Crystal & Symmetry & Method & Electronic DOS at the Fermi energy [per eV per atom] \\
\hline
tetragonal Ag2ZnIn & P4/mmm & r²SCAN & 0.21 \\
hexagonal Mg5In4 & P6_3/mcm & r²SCAN & 0.37 \\
tetragonal Sc5Si2Bi & I4/mcm & r²SCAN & 0.73 \\
TaFe & Pm-3m & r²SCAN & 0.60 \\
monoclinic MnTi6S12 & C2/m & r²SCAN & 0.38 \\
barringerite (diiron phosphide) & - & r²SCAN & 0.45 \\
orthorhombic Ca2Ge2Bi & Cmmm & r²SCAN+rVV10 & 0.35 \\
tetragonal Y2WRu5B2 & P4/mbm & r²SCAN & 0.52 \\
CsLiPaTe4 & P21/m & r²SCAN+rVV10 & 0.16 \\
tetragonal Yb2Cu2In & P4/mbm & r²SCAN & 0.89 \\
Y4Nb2Sn3C3 & C2/c & r²SCAN & 0.38 \\
monoclinic MgSn2Bi & P2_1/m & r²SCAN+rVV10 & 0.34 \\
rhombohedral Sc2Rh3Si & R-3m & r²SCAN & 0.61 \\
cubic SrAuAl & P2_13 & r²SCAN & 0.25 \\
monoclinic Ca2Ni2In & C2/c & r²SCAN & 0.53 \\
tetragonal ScMnPd14 & P4/mmm & r²SCAN & 1.01 \\
orthorhombic YRh3Ge2 & Imma & r²SCAN & 0.15 \\
CaLaPd5Sb2 & P4/mmm & r²SCAN & 0.22 \\
trigonal Cs3Ag2CdCl9 & P-3m1 & r²SCAN+rVV10 & 0.23 \\
tetragonal Sr2Ag3Al4Si & P-4m2 & r²SCAN & 0.42 \\
BaYPt2 & P4/mmm & r²SCAN & 0.44 \\
hexagonal GdZnGe & P6_3/mmc & r²SCAN & 0.18 \\
tetragonal ZnGa8 & I4/mmm & r²SCAN & 0.37 \\
hexagonal ZrTi5Ga3 & P6_3/mcm & r²SCAN & 0.77 \\